First-principles data

Formula, Space group, Method, Result
stannite CuZn2InS4, -, vdW-DF3-opt1, cell volume 321.6 Å³; number of atoms in the cell 16
MnPdS2, "R-3m, rhombohedral", PBEsol, "cell volume (hexagonal axes, 12 atoms) 182.4 Å³; volume per atom 15.20 Å³"
Sc3Al2GaN6, "P3m1, trigonal", HISS, cell volume (Z = 1) 148.3 Å³
SrB2C4, "Amm2, orthorhombic", r²SCAN, cell volume (Z = 2) 172.5 Å³
InS, C2/m, optB86b-vdW, cell volume (Z = 4) 187.2 Å³
magnesium germanium diphosphide, "I-42d, tetragonal", PBEsol, cell volume (Z = 4) 350.6 Å³
calcium dicarbide-III, "C2/m, monoclinic", LDA, cell volume (12 atoms) 180.1 Å³
Ba3La, "Fm-3m, cubic", MS2, cell volume 860.7 Å³; number of formula units Z 4
Cs2RbBiF6, "Fm-3m, cubic", PBE, cell volume (40 atoms) 993.4 Å³
Hf2Mo2SSe5Te2, "Pm, monoclinic", r²SCAN+rVV10, cell volume 281.6 Å³; number of formula units Z 1
PaSb, "R-3m, rhombohedral", r²SCAN+rVV10, "cell volume (hexagonal axes, 6 atoms) 178.0 Å³"
TiTa4, R-3m, r²SCAN+SOC, "cell volume (hexagonal axes, Z = 3) 266.9 Å³"